First-principles data

| Crystal | Symmetry | Functional | Efficiency of a flat lens's zone at 633 nm [%] |
|---|---|---|---|
| Cd3BeTe4 | I-42m | Meep, on r2SCAN+rVV10 with the gap of HSE06 | 77.8 |